{"formula": "Cd₅Hg₃Se₆Te₂", "sg": "R3m", "case": "+0.75% strain applied along the [1-100] axis", "xc": "MACE-MPA-0 (machine-learned potential)", "atomic volume [Å^3/atom]": 32.3}
{"formula": "LaPdAs", "sg": "P6₃/mmc", "xc": "DFT-r2SCAN", "lowest optical-branch frequency at the BZ center (negative for an imaginary mode) [cm⁻¹]": 33.34}
{"formula": "CoPtF₆", "sg": "R-3", "case": "300 K", "xc": "r2SCAN+U", "phononic part of the thermal conductivity for heat flow along the crystallographic a axis [W m⁻¹ K⁻¹]": 8.2, "κL,b [W m⁻¹ K⁻¹]": 8.2, "κ_lat (c axis) [W m⁻¹ K⁻¹]": 11}
{"formula": "alpha-cristobalite GeO₂", "sg": "P4₁2₁2", "xc": "DFT (LDA)", "effective mass of electrons [m₀]": 0.41}
{"formula": "zinc-blende GaAs", "sg": "F-43m", "case": "oxygen-selenium pair (O_As–Se_As)", "xc": "DFT-HSE06", "μ_spin(q = +2) [μ_B]": 0}
{"formula": "Rb₃Ag₃Sb₂", "sg": "R-3m", "xc": "DFT-PBEsol", "εs": 13.1}
{"formula": "Ba3CuRu2O9", "sg": "P21/m", "xc": "DFT-r2SCAN", "⟨V_Bader⟩(Ba) [Å³]": 21.9, "⟨V_Bader⟩(Cu) [Å³]": 8.9, "⟨V_Bader⟩(Ru) [Å³]": 9.8, "⟨V_Bader⟩(O) [Å³]": 12.4}
{"formula": "Sc₁₂Co₆Zn", "sg": "Im-3", "xc": "DFT-r2SCAN", "d(log moment)/d(log volume)": 4.01, "bulk modulus [GPa]": 71.6}